DFT results

formula & space group & case & functional & remark & result \\
\hline
MgBa$_{2}$AsP & Cmc2$_{1}$ & conduction electrons & HSE06 with spin–orbit coupling & - & thermoelectric power (TEP) at 900 K with doping of 1e+18 per cubic centimetre -571 uV/K; thermoelectric power (TEP) at 900 K with doping of 1e+19 per cubic centimetre -375 uV/K; thermoelectric power (TEP) at 900 K with doping of 1e+20 per cubic centimetre -194 uV/K; thermoelectric power (TEP) at 900 K with doping of 1e+21 per cubic centimetre -89 uV/K \\
GaCr$_{6}$Ge & Pm-3 & - & DFT-r2SCAN & - & volume 13 Å3/atom \\
MnBaSi$_{3}$O$_{9}$ & P-6c2 & - & r2SCAN+U & - & hole effective mass in the ab plane 7.9 m_e; hole effective mass along [001] 1.7 m_e \\
AlMnVB$_{2}$ & Amm2 & - & DFT-r2SCAN & - & g(E$_{F}$) 0.53 per eV per atom \\
YMnAl4 & F-43m & double counting: fixed, bands: pbesol, kelvin: 600 & PBEsol+DMFT at 600 K with a fixed double counting, paramagnetic & - & paramagnetic DMFT band gap 0.0 eV; largest long-lived local moment along one axis in paramagnetic DMFT 3.56 μ_B; largest instantaneous local magnetic moment along one axis from DMFT 3.71 μ_B \\
W$_{4}$Ta$_{3}$ & I4/mmm & - & DFT-r2SCAN & - & volume 17 Å3/atom \\
MgTa2O6 & P42/mnm & - & PBE+D3 & - & high-frequency dielectric constant 5.07 \\
CuCaGe$_{2}$O$_{6}$ & C2/c & - & r2SCAN+U & - & E_above_hull 34 meV/atom; volumetric mass density 4.79 g/cm3 \\
(11-20) Ti$_{2}$ZrHf$_{6}$ surface & P6/mmm & 9.7-Å-thick slab & DFT-PBEsol & - & DOS near E$_{F}$ (about ±0.2 eV) 1.372 states/eV per atom \\
K$_{2}$B$_{2}$Se$_{7}$ & C2/c & at a temperature of 600 K & r2SCAN+rVV10 & - & frequency at which the normalised accumulated lattice thermal conductivity reaches 50% 24 cm^-1; frequency at which the normalised accumulated lattice thermal conductivity reaches 90% 93 cm^-1 \\
Zn$_{2}$Ni$_{3}$Ce & P6/mmm & - & r2SCAN+rVV10 & - & volumetric mass density 8.45 g/cm3; decomposition energy (negative if stable) 38 meV/atom; energy of cohesion 4.05 eV per atom \\
CaV2O4 & P21/c & - & r2SCAN+U & - & elastic tensor component C$_{44}$ 92.6 GPa; elastic tensor component C$_{55}$ 94.4 GPa; elastic tensor component C$_{66}$ 112 GPa; elastic tensor component C$_{15}$ 2.1 GPa; elastic tensor component C$_{25}$ -0.8 GPa; elastic tensor component C$_{35}$ 9.4 GPa \\
InRh$_{2}$Ba & R-3m & - & DFT-r2SCAN & - & elastic tensor component C$_{11}$ 166 GPa; elastic tensor component C$_{12}$ 84.3 GPa; elastic tensor component C$_{13}$ 19.6 GPa; elastic tensor component C$_{33}$ 87.2 GPa; elastic tensor component C$_{44}$ 11.9 GPa; elastic tensor component C$_{14}$ -3.7 GPa \\
BaSb$_{2}$B$_{2}$O$_{7}$ & R32 & F dopant on an O site (FO), 3b (0 0 0.5), allowed μ$_{i}$ giving the lowest defect E$_{form}$ & r2SCAN with HSE06 band edges & further charges may be stable & defect formation energy with E$_{F}$ halfway between the VBM and CBM 0.53 eV \\
Rh$_{3}$InTe$_{5}$ & P2/m & - & DFT-HSE06 & - & computed electronic band gap 0.0 eV \\
HfTe$_{2}$ & P6$_{3}$mc & (0001) plane strained biaxially by +2% & rev-vdW-DF2 & - & volume 31 Å3/atom \\